{"compound": "CoBr2", "space_group": "P-3m1", "method": "BLYP", "remark": "it relaxed far from the starting structure", "unit-cell volume (3 atoms) [Å³]": 138.6}
{"compound": "monoclinic C₃H₅BrCuN₃S", "space_group": "No. 14", "method": "r²SCAN+rVV10", "volume of the conventional unit cell [Å³]": 683.2, "number of atoms in the cell": 56}
{"compound": "monoclinic In₂Pd₂Ba", "space_group": "No. 11", "method": "r²SCAN+rVV10", "volume of the unit cell (Z = 2) [Å³]": 243.7}
{"compound": "cubic Ca₆SiCO₂", "space_group": "No. 225", "method": "DFT (PBE)", "conventional cell volume (40 atoms) [Å³]": 793.6}
{"compound": "trigonal ScBAlN₃", "space_group": "No. 156", "method": "DFT-LDA", "volume of the conventional unit cell [Å³]": 48.31, "number of atoms in the cell": 6, "volume per atom [Å³]": 8.052}
{"compound": "CdZnTe2", "space_group": "P3m1", "method": "bond-order (force field)", "cell volume V [Å³]": 122.8, "number of atoms in the cell": 4, "volume per atom [Å³]": 30.70}
{"compound": "Pt3Cd", "space_group": "Pm-3m", "method": "HSE06 hybrid DFT", "volume of the unit cell (Z = 1) [Å³]": 63.95, "volume per atom [Å³]": 15.99}
{"compound": "tetragonal GeSi₇", "space_group": "No. 121", "method": "r²SCAN+rVV10", "volume of the unit cell [Å³]": 325.1, "number of formula units Z": 2}
{"compound": "theta-tantalum mononitride", "space_group": "No. 187", "method": "DFT (PBEsol)", "unit-cell volume [Å³]": 21.24, "number of atoms in the cell": 2}
{"compound": "cubic Mn₇Ir", "space_group": "No. 225", "method": "DFT (PBEsol)", "remark": "doubtful", "cell volume (Z = 4) [Å³]": 354.8, "volume per atom [Å³]": 11.09}
{"compound": "monoclinic nickel monosilicide", "space_group": "No. 15", "method": "r2SCAN meta-GGA", "unit-cell volume [Å³]": 178.3, "number of formula units Z": 8}
{"compound": "cubic GaLi₂Ca", "space_group": "No. 225", "method": "DFT (PBEsol)", "volume of the unit cell (16 atoms) [Å³]": 308.5}
{"compound": "orthorhombic nickel germanide", "method": "DFT (PBEsol)", "volume of the conventional unit cell [Å³]": 104.9, "number of atoms in the cell": 8}
{"compound": "ordered Hf₀.₅Zr₀.₅O₂", "space_group": "No. 7", "method": "MACE-MPA-0+D3(BJ) (machine-learned potential)", "unit cell volume (12 atoms) [Å³]": 141.9, "volume per atom [Å³]": 11.83}
{"compound": "tetragonal SnNiCu₂", "space_group": "No. 123", "method": "DFT (PBEsol)", "unit-cell volume (Z = 1) [Å³]": 53.05}
{"compound": "zinc-blende CdS", "space_group": "F-43m", "method": "SCAN", "unit cell volume (8 atoms) [Å³]": 200.5, "volume per atom [Å³]": 25.07}